DFT results

- monoclinic C$_4$H$_{11}$N$_2$O$_6$P [P2$_1$, monoclinic]: r2SCAN+rVV10 average QTAIM charge of C 0.98 e, average QTAIM charge of H 0.29 e, average QTAIM charge of P 3.67 e, average QTAIM charge of O -1.38 e, average QTAIM charge of N -1.26 e
- rhombohedral KLi$_2$Ga$_2$Ge$_2$ [R$\bar{3}$m, rhombohedral]: r²SCAN average QTAIM charge of K 0.76 e, average QTAIM charge of Li 0.85 e, average QTAIM charge of Ga -0.31 e, average QTAIM charge of Ge -0.93 e
- Cr2GeN [R-3m]: r²SCAN average QTAIM charge of Cr 1.14 e, average QTAIM charge of Ge -0.65 e, average QTAIM charge of N -1.62 e
- hexagonal Ti$_4$GaC$_2$P [P$\bar{6}$m2, hexagonal]: r²SCAN average QTAIM charge of Ti 1.58 e, average QTAIM charge of Ga -0.96 e, average QTAIM charge of C -2.02 e, average QTAIM charge of P -1.31 e
- C18H16Cl2N4Pd [P-1]: r2SCAN+rVV10 average QTAIM charge of N -1.32 e, average QTAIM charge of H 0.09 e, average QTAIM charge of Pd 0.74 e, average QTAIM charge of C 0.23 e, average QTAIM charge of Cl -0.56 e
- tetragonal Cs$_2$AcPu$_2$O$_7$ [I4/mmm, tetragonal]: r2SCAN+U average QTAIM charge of Cs 0.83 e, average QTAIM charge of Ac 2.31 e, average QTAIM charge of Pu 2.46 e, average QTAIM charge of O -1.27 e
- Y4PSeS2 [P2/m]: r²SCAN average QTAIM charge of Y 1.76 e, average QTAIM charge of P -2.11 e, average QTAIM charge of Se -1.55 e, average QTAIM charge of S -1.68 e
- orthorhombic LaRh$_2$Bi [Pnma, orthorhombic]: r²SCAN average QTAIM charge of La 1.44 e, average QTAIM charge of Rh -0.67 e, average QTAIM charge of Bi -0.11 e